* Ti3VZn2 intermetallic (No. 123): r2SCAN max. atomic-sphere spin moment ms 1.91 μ_B